Computed values

formula & symmetry & method & remark & result \\
\hline
Au4Si & C2221 & r2SCAN & - & conventional cell volume (Z = 4) 366.7 Å³; volume per atom 18.33 Å³ \\
ReTe$_{2}$ & P-1 & HSE06+D3 & - & conventional cell volume 282.7 Å³; number of atoms in the cell 12 \\
WHfS3Se & P3m1 & LDA & - & conventional cell volume (Z = 1) 116.1 Å³ \\
CoNbSi$_{2}$ & Pmmm & PET-OMat-S (machine-learned potential) & - & conventional cell volume (Z = 1) 53.51 Å³ \\
TiN & P-62m & SCAN & - & conventional cell volume (Z = 3) 62.83 Å³; volume per atom 10.47 Å³ \\
LiInHfCl$_{6}$ & P-31c & r2SCAN+rVV10 & - & conventional cell volume (18 atoms) 493.9 Å³ \\
Na$_{3}$Mg$_{4}$Zn$_{6}$ & P6/mmm & r2SCAN & - & conventional cell volume 250.9 Å³; number of formula units Z 1; volume per atom 19.30 Å³ \\
ZrRhAl2 & P4/mmm & SCAN+rVV10 & - & conventional cell volume (4 atoms) 64.54 Å³ \\
Tl$_{2}$Mn$_{3}$F$_{8}$ & C2/m & r2SCAN+U+rVV10 & - & conventional cell volume 448.8 Å³; number of atoms in the cell 26; volume per atom 17.26 Å³ \\
Mg$_{4}$SSe$_{3}$ & Pm & MACE-MPA-0 (machine-learned potential) & - & conventional cell volume 209.6 Å³; number of formula units Z 1 \\
CdHg$_{2}$ZnS$_{3}$Se & Pm & MACE-MPA-0 (machine-learned potential) & - & conventional cell volume 207.1 Å³; number of formula units Z 1 \\
VFeCo$_{6}$ & P-6m2 & PBEsol & doubtful & conventional cell volume 84.26 Å³; number of formula units Z 1 \\
Be$_{2}$SiCN$_{4}$ & I-4 & HSE06 & - & conventional cell volume 114.4 Å³; number of atoms in the cell 16 \\
Pb$_{4}$SiGe$_{3}$ & Pmm2 & SevenNet-l3i5 (machine-learned potential) & doubtful: it relaxed to a cell whose proportions differ from the given one's by over 8% & conventional cell volume 250.7 Å³; number of formula units Z 1 \\
CsH2N & P1 & r2SCAN & - & conventional cell volume 76.64 Å³; number of atoms in the cell 4 \\
Hf2NSe & Pmm2 & MACE-MPA-0 (machine-learned potential) & - & conventional cell volume 63.39 Å³; number of atoms in the cell 4 \\
Ti$_{6}$C$_{5}$F & P-3m1 & r2SCAN & - & conventional cell volume (Z = 1) 127.1 Å³ \\
Ba$_{4}$SiGe$_{3}$ & Cm & HSE06 & - & conventional cell volume 522.9 Å³; number of formula units Z 2; volume per atom 32.68 Å³ \\
Ga$_{2}$RuO$_{7}$ & P-1 & r2SCAN+rVV10 & - & conventional cell volume 493.2 Å³; number of atoms in the cell 40 \\
Lu2Sc3Ga2N7 & I4mm & r2SCAN & - & conventional cell volume 325.5 Å³; number of atoms in the cell 28 \\
wurtzite CdO & P63mc & r2SCAN & - & conventional cell volume 65.00 Å³; number of atoms in the cell 4 \\
YSbGa$_{4}$Al$_{2}$N$_{8}$ & I-4m2 & PET-OMat-S (machine-learned potential) & - & conventional cell volume (Z = 2) 418.9 Å³ \\
ScGeNbO$_{6}$ & C2/c & r2SCAN & - & conventional cell volume (Z = 4) 419.0 Å³; volume per atom 11.64 Å³ \\
MgHfPd2 & Fm-3m & r2SCAN-L & - & conventional cell volume 273.6 Å³; number of formula units Z 4; volume per atom 17.10 Å³ \\
La2CuZn4Al3 & P-4m2 & r2SCAN & - & conventional cell volume 195.7 Å³; number of atoms in the cell 10 \\
CsNi3In4 & R-3m & r2SCAN+rVV10 & - & conventional cell volume (hexagonal axes) 1106 Å³; number of atoms in the cell 48; volume per atom 23.04 Å³ \\
ZnIn$_{2}$S$_{4}$ & I-4 & r2SCAN & - & conventional cell volume (14 atoms) 338.9 Å³; volume per atom 24.21 Å³ \\
Bi2O3 & Pnma & r2SCANh & - & conventional cell volume 332.6 Å³; number of formula units Z 4; volume per atom 16.63 Å³ \\
TiV3 & P4/nmm & r2SCAN & - & conventional cell volume 117.7 Å³; number of formula units Z 2 \\
LiNbCoAl & F-43m & r2SCAN & - & conventional cell volume (16 atoms) 207.3 Å³ \\
fcc ScH$_{2}$ & - & r2SCAN & - & conventional cell volume 108.0 Å³; number of atoms in the cell 12 \\
Ti5Si3 & P63/mcm & PBE & - & conventional cell volume 247.6 Å³; number of atoms in the cell 16 \\